Calculated properties

Q: What does linear response in r²SCAN give for LaMg11Rh (space group No. 12)?
A: The λep (r2SCAN, with any SOC correction) is 0.31.